With r2SCAN, we obtain for IrGe (space group Pnma) (at 600 K) a median phonon group velocity (heat-carrying modes, κ_max direction) of 1.9 km/s and a median phonon scattering time for heat-carrying modes in the direction of best heat conduction of 3.8 ps. Calculations on alpha-vanadium pentoxide (at 300 K) with r2SCAN+rVV10 yield a median phonon group velocity (heat-carrying modes, κ_max direction) of 3.1 km/s and a median phonon scattering time for heat-carrying modes in the direction of best heat conduction of 4.5 ps. Calculations on tantalum oxytribromide (TaOBr₃) (space group No. 12) (at 300 K) with r2SCAN+rVV10 yield a median phonon group velocity (heat-carrying modes, κ_max direction) of 5.0 km/s and a median phonon scattering time for heat-carrying modes in the direction of best heat conduction of 2.3 ps. Calculations on Ba2 H6 Ru1 (space group No. 225) (at 300 K) with r2SCAN yield a median heat-carrier speed of 2.2 km/s. With r2SCAN+rVV10, we obtain for Ge2 Pt1 S2 Te2 (space group No. 12) (at 300 K) a median speed of heat-carrying phonons along the lowest-κ direction of 1.1 km/s and a τ_median of heat carriers along the axis of smallest κ of 93 ps. With r2SCAN, we obtain for Ba1 Lu2 O4 (space group No. 62) (at 600 K) a median speed of heat-carrying phonons along the lowest-κ direction of 2.1 km/s and a τ_median of heat carriers along the axis of smallest κ of 11 ps. Calculations on Ca2 Ga1 Mn1 S5 (space group No. 36) (at 300 K) with r2SCAN yield a median speed of heat-carrying phonons along the lowest-κ direction of 1.6 km/s and a τ_median of heat carriers along the axis of smallest κ of 8.4 ps. With r2SCAN, we obtain for Cd2 Ge1 P4 (space group No. 62) (at 600 K) a median speed of heat-carrying phonons along the lowest-κ direction of 1.6 km/s and a τ_median of heat carriers along the axis of smallest κ of 28 ps. With r2SCAN+rVV10, we obtain for Cs2 Mn1 Sn1 Te4 (space group No. 70) (at 300 K) a median phonon group velocity (heat-carrying modes, κ_max direction) of 1.0 km/s and a median phonon scattering time for heat-carrying modes in the direction of best heat conduction of 4.4 ps. Calculations on S3 Sb1 Sc1 (space group No. 11) (at 300 K) with r2SCAN+rVV10 yield a median speed of heat-carrying phonons along the lowest-κ direction of 1.4 km/s and a τ_median of heat carriers along the axis of smallest κ of 87 ps. With r2SCAN+rVV10, we obtain for LuOBr (space group P4/nmm) (at 300 K) a median speed of heat-carrying phonons along the lowest-κ direction of 1.0 km/s and a τ_median of heat carriers along the axis of smallest κ of 23 ps. Calculations on Cs4 O10 Pa3 (space group No. 139) (at 600 K) with r2SCAN yield a median phonon group velocity (heat-carrying modes, κ_max direction) of 1.9 km/s and a median phonon scattering time for heat-carrying modes in the direction of best heat conduction of 2.6 ps. Calculations on Mg1 N2 Ti1 (space group No. 62) (at 600 K) with r2SCAN yield a median speed of heat-carrying phonons along the lowest-κ direction of 3.6 km/s and a τ_median of heat carriers along the axis of smallest κ of 9.0 ps. With r2SCAN, we obtain for Ir1 Na3 O4 (space group No. 65) (at 300 K) a median phonon group velocity (heat-carrying modes, κ_max direction) of 2.8 km/s and a median phonon scattering time for heat-carrying modes in the direction of best heat conduction of 6.0 ps. Calculations on Bi1 Li1 O4 Pd2 (space group No. 129) (at 300 K) with r2SCAN yield a median speed of heat-carrying phonons along the lowest-κ direction of 1.3 km/s and a τ_median of heat carriers along the axis of smallest κ of 74 ps. Calculations on BaNd2NiO5 (space group Immm) (at 300 K) with r2SCAN+U yield a median speed of heat-carrying phonons along the lowest-κ direction of 1.7 km/s and a τ_median of heat carriers along the axis of smallest κ of 2.1 ps.